Simulation summary

Cd3Hg3Se2Te3S in Cm
functional: LDA
calculated band gap: 0.00 eV

Rb2AgF5 in P4/mmm, #123
functional: HSE06
remark: doubtful
calculated band gap: 0.41 eV

Pb2CdZnSe4 in Pmmm, #47
functional: HSE06
calculated band gap: 0.00 eV

SrPbBi2TiNb2O12 in I4mm, #107
functional: HSE06
calculated band gap: 2.38 eV

CoPd in R-3m, #166, under an applied pressure of 12 GPa
functional: r2SCAN
calculated band gap: 0.00 eV
experiment: Pd0.5Co0.5 (alloy) at ambient pressure: band gap = 0 eV (metallic, no gap)

AlNpO3 in R-3c, #167
functional: r²SCAN+U
calculated band gap: 2.33 eV

orthorhombic Ga2Se3 in Imm2
functional: HSE03
calculated band gap: 1.39 eV
experiment: Ga2Se3 (β, Cc): band gap = 1.98 eV (300 K, electrical)

BiInO2 in P63/mmc
functional: HSE06
calculated band gap: 0.00 eV

ZnH2SBr2 in Cmc21, #36
functional: HSE06
calculated band gap: 4.02 eV

HMgOF in Pmn21, #31
functional: SCAN0
calculated band gap: 8.12 eV

CaLaAgTeSe2 in Cmcm
functional: HSE06
calculated band gap: 1.79 eV

V5Pd in C2/m, #12, ε_biax = -1.5% in the (001) plane
functional: HSE06
calculated band gap: 0.00 eV

Pt5Ga in C2/m, #12
functional: BEEF-vdW
calculated band gap: 0.00 eV

ScMgNiRu in F-43m, #216
functional: r2SCAN
calculated band gap: 0.00 eV

D022 TaNi3 in I4/mmm
functional: r2SCAN
calculated band gap: 0.00 eV

Zr3Fe2Au, (101) film, about 9 Å thick (on the ordered crystal's own axes), with Mn for the outermost Fe
functional: PBEsol
calculated band gap: 0.00 eV

Pd5Al2 in Ibam, #72
functional: r2SCAN
calculated band gap: 0.00 eV

InAlGa2N3As in Pm, #6
functional: r2SCAN
calculated band gap: 0.00 eV

La2ScGaC in P4/mmm
functional: PBEsol
calculated band gap: 0.00 eV

HfSn2SSe5 in P3m1, #156
functional: HSE06
calculated band gap: 1.03 eV

Nb2Ni7 in C2/m, #12, +4.5% shear, axes [100] and [010]
functional: r2SCAN
calculated band gap: 0.00 eV

Tl3YSc2Se6 in C2/m, #12
functional: HSE06
calculated band gap: 1.27 eV

Cs4(CN)I3 in Cm
functional: HSE06
calculated band gap: 5.00 eV

LaAg5Se4 in C2/m, #12
functional: HSE06
calculated band gap: 0.58 eV

Sb2Se2Te in R-3m, #166, uniaxial strain ε = +1% along [11-20]
functional: HSE06+D3
calculated band gap: 0.79 eV

Sc5Si4 in P41212, #92
functional: r2SCAN
calculated band gap: 0.00 eV

Fr2LiEuI6 in Fm-3m, #225
functional: HSE06
calculated band gap: 0.28 eV

Ho3NSe3 in C2/c, #15
functional: HSE06
remark: 4f levels left out
calculated band gap: 2.34 eV

LaPt5 in Cmmm
functional: PBEsol
calculated band gap: 0.00 eV
experiment: LaPt5 (CaCu5 type, P6/mmm): band gap = 0 eV (a metal, no gap)

BaLaReN4 in P21/m
functional: r2SCAN
calculated band gap: 2.57 eV

Ca2ScAgTe4 in P2/m, #10
functional: WC
calculated band gap: 0.18 eV

chernovite (yttrium arsenate)
functional: HSE06
calculated band gap: 6.10 eV